Simulation summary

We ran r2SCAN on Cr2MnSi (Immm) (remark: metallic, and in good metals electrons carry most of the heat) and found that its ratio of bulk modulus to shear modulus is 1.08, its P-wave velocity VP is 7.00 km s⁻¹, its transverse elastic wave velocity vt is 4.51 km s⁻¹, its average acoustic velocity is 4.95 km s⁻¹, its Debye temperature θD is 657 K and its κph,min is 1.8 W/(m·K).

We ran HSE06 on Fe2TcBr8 (C2/m) and found that its calculated Eg is 1.7 eV.

We ran r2SCAN+rVV10 shifted to the HSE06 gap on chlorothiazide form I (C7H6O4N3S2Cl) and found that its n (λ = 589 nm, E at 41° to a) is 1.59, its refractive index at 589 nm for light polarized at 40° to b is 1.91 and its principal refractive index at 589 nm (axis inclined 44° to c) is 2.06.

When a P-for-S substitution in NaAgBeSiS4 (I-4) is calculated with the study of a defect (r2SCAN, against HSE06's band edges), the defect formation energy for a midgap Fermi level, minimized over the allowed atomic chemical potentials is 1.66 eV.

When Tl2Ag2F7 (Cmmm) is calculated with r2SCAN, the electric field gradient Vzz at Tl is 5.89 ×10²¹ V/m², the η of the EFG at Tl is 0.45, the electric field gradient Vzz at Ag is 6.40 ×10²¹ V/m² and the η of the EFG at Ag is 0.37.

When Th3Pt4 (R-3) is calculated with r2SCAN, the nearest-neighbour spacing d(Pt–Pt) is 2.89 Å and the closest Th–Pt contact distance is 2.90 Å.

We ran r2SCAN+D3(BJ) on a sheet of β-As2Te3 (R-3m) (2 layers) and found that its average electron effective mass is 0.07 m_0.

When N on O's site in K4Er3ScO8 (R-3m) (site 18h at 0.16 0.84 0.56) is calculated with r2SCAN with HSE06 band edges (remark: further charges may be stable; 4f levels left out), the trap level Et − Ev (+/3+) is 0.99 eV, the trap depth Ec − Et (+/3+) is 4.51 eV, the trap level Et − Ev (0/+) is 1.41 eV, the trap depth Ec − Et (0/+) is 4.08 eV, the trap level Et − Ev (-/0) is 2.36 eV and the trap depth Ec − Et (-/0) is 3.14 eV.